{"compound": "CeRbS₄Si", "space_group": "P2₁, no. 4", "method": "r²SCAN+rVV10", "energy above hull (E_hull) [meV/atom]": 0.0, "cohesive energy Ec [eV/atom]": 4.86, "ρ_calc [g/cm^3]": 3.45, "expt.": "CeRbS4Si (orthorhombic): density = 3.434 g/cm³ (single crystal, calculated from X-ray cell)"}
{"compound": "Li-Ce-Bi compound LiCeBi₂", "space_group": "P4/nmm, no. 129", "method": "r²SCAN+rVV10", "energy above hull (E_hull) [meV/atom]": 0.0, "cohesive energy Ec [eV/atom]": 3.58, "ρ_calc [g/cm^3]": 8.56, "formation energy E_f calculated with spin–orbit coupling (SOC) [eV/atom]": -0.807}